DFT results

When La2ScNiIr2Sn3 in Amm2 is calculated with r²SCAN, the stiffness coefficient c11 is 159 GPa, the stiffness coefficient c12 is 105 GPa, the stiffness coefficient c13 is 56.1 GPa, the stiffness coefficient c22 is 127 GPa, the stiffness coefficient c23 is 85.1 GPa and the stiffness coefficient c33 is 162 GPa.

We ran r²SCAN on Mg4NiSb in Immm (remark: elastically unstable) and found that its stiffness coefficient c44 is 23.7 GPa, its stiffness coefficient c55 is -18.0 GPa and its stiffness coefficient c66 is -8.3 GPa.

We ran r²SCAN on Ba6Mg11F34 in P-1 and found that its stiffness coefficient c24 is 7.5 GPa, its stiffness coefficient c25 is 4.2 GPa, its stiffness coefficient c26 is 9.4 GPa, its stiffness coefficient c34 is 1.1 GPa, its stiffness coefficient c35 is 12.6 GPa and its stiffness coefficient c36 is 2.0 GPa.

We ran r²SCAN on Sr4AlSn3 in Pmm2 and found that its stiffness coefficient c11 is 75.0 GPa, its stiffness coefficient c12 is 19.3 GPa, its stiffness coefficient c13 is 18.5 GPa, its stiffness coefficient c22 is 66.2 GPa, its stiffness coefficient c23 is 17.8 GPa and its stiffness coefficient c33 is 68.5 GPa.

When ScTiIn2 in P4/mmm is calculated with r²SCAN, the stiffness coefficient c11 is 134 GPa, the stiffness coefficient c12 is 61.5 GPa, the stiffness coefficient c13 is 49.5 GPa, the stiffness coefficient c33 is 150 GPa, the stiffness coefficient c44 is 68.1 GPa and the stiffness coefficient c66 is 68.6 GPa.

When BaMgGa2Sn2 in P-3m1 is calculated with r²SCAN, the stiffness coefficient c11 is 76.9 GPa, the stiffness coefficient c12 is 44.4 GPa, the stiffness coefficient c13 is 16.3 GPa, the stiffness coefficient c33 is 63.5 GPa, the stiffness coefficient c44 is 31.6 GPa and the stiffness coefficient c14 is 11.8 GPa.

We ran r²SCAN+U on Y2V3O9 in P2_1 and found that its stiffness coefficient c46 is -0.8 GPa.

We ran r²SCAN on La5PdIn2 in Pbam and found that its stiffness coefficient c44 is 25.6 GPa, its stiffness coefficient c55 is 23.9 GPa and its stiffness coefficient c66 is 14.8 GPa.

We ran r²SCAN on V3GaAl in C2/m and found that its stiffness coefficient c11 is 236 GPa, its stiffness coefficient c12 is 85.2 GPa, its stiffness coefficient c13 is 45.8 GPa, its stiffness coefficient c22 is 246 GPa, its stiffness coefficient c23 is 13.1 GPa and its stiffness coefficient c33 is 306 GPa.

When BaMo3(BO3)4 in C2 is calculated with r²SCAN+U, the stiffness coefficient c46 is -9.4 GPa.

We ran r²SCAN on YCoSn2 in Cmcm and found that its stiffness coefficient c44 is 32.8 GPa, its stiffness coefficient c55 is 76.1 GPa and its stiffness coefficient c66 is 44.6 GPa.

We ran r²SCAN on Sc2Ga in P63/mmc and found that its stiffness coefficient c11 is 138 GPa, its stiffness coefficient c12 is 74.8 GPa, its stiffness coefficient c13 is 32.7 GPa, its stiffness coefficient c33 is 144 GPa and its stiffness coefficient c44 is 58.0 GPa.

When La6Sn2ON in Fm-3m is calculated with r²SCAN+rVV10, the stiffness coefficient c11 is 144 GPa, the stiffness coefficient c12 is 43.6 GPa and the stiffness coefficient c44 is 37.8 GPa.

We ran r²SCAN on Y2Ru2Sn2C in C2/m and found that its stiffness coefficient c44 is 70.5 GPa, its stiffness coefficient c55 is 42.2 GPa, its stiffness coefficient c66 is 31.9 GPa, its stiffness coefficient c15 is 14.6 GPa, its stiffness coefficient c25 is 15.0 GPa and its stiffness coefficient c35 is -2.8 GPa.

We ran r²SCAN on Chevrel-phase PrMo6Se8 and found that its stiffness coefficient c15 is -0.8 GPa.

We ran r²SCAN on V2Se3 in P-1 and found that its stiffness coefficient c11 is 129 GPa, its stiffness coefficient c12 is 42.7 GPa, its stiffness coefficient c13 is 40.3 GPa, its stiffness coefficient c22 is 125 GPa, its stiffness coefficient c23 is 40.4 GPa and its stiffness coefficient c33 is 107 GPa.

When osmium digermanide (OsGe2) in C2/m is calculated with r²SCAN, the stiffness coefficient c46 is 21.4 GPa.

We ran r²SCAN on CaB4O7 in Pmn21 and found that its stiffness coefficient c44 is 119 GPa, its stiffness coefficient c55 is 115 GPa and its stiffness coefficient c66 is 104 GPa.

We ran r²SCAN on Na2Zn3F8 in C2/m and found that its stiffness coefficient c44 is 23.8 GPa, its stiffness coefficient c55 is 21.7 GPa, its stiffness coefficient c66 is 12.2 GPa, its stiffness coefficient c15 is -1.3 GPa, its stiffness coefficient c25 is -2.7 GPa and its stiffness coefficient c35 is -10.3 GPa.

When Ag2InAlO4 in P-3m1 is calculated with r²SCAN, the stiffness coefficient c11 is 210 GPa, the stiffness coefficient c12 is 90.1 GPa, the stiffness coefficient c13 is 84.0 GPa, the stiffness coefficient c33 is 413 GPa, the stiffness coefficient c44 is 11.3 GPa and the stiffness coefficient c14 is -1.3 GPa.

We ran r²SCAN on TmCu4Ag in F-43m and found that its stiffness coefficient c11 is 183 GPa, its stiffness coefficient c12 is 95.3 GPa and its stiffness coefficient c44 is 45.7 GPa.

When titanium tribromide (TiBr3) in P-1 is calculated with r²SCAN+U+rVV10, the stiffness coefficient c44 is 6.5 GPa, the stiffness coefficient c55 is 5.8 GPa, the stiffness coefficient c66 is 17.4 GPa, the stiffness coefficient c14 is 0.0 GPa, the stiffness coefficient c15 is -1.5 GPa and the stiffness coefficient c16 is 0.0 GPa.

When Zr5Mn4Fe in P4/mmm is calculated with r²SCAN, the stiffness coefficient c11 is 138 GPa, the stiffness coefficient c12 is 45.5 GPa, the stiffness coefficient c13 is 67.8 GPa, the stiffness coefficient c33 is 89.7 GPa, the stiffness coefficient c44 is 41.2 GPa and the stiffness coefficient c66 is 28.0 GPa.

When Mg2Ni9O13 in C2/m is calculated with r²SCAN+U, the stiffness coefficient c44 is 40.4 GPa, the stiffness coefficient c55 is 67.7 GPa, the stiffness coefficient c66 is 62.1 GPa, the stiffness coefficient c15 is -6.4 GPa, the stiffness coefficient c25 is 0.5 GPa and the stiffness coefficient c35 is -15.5 GPa.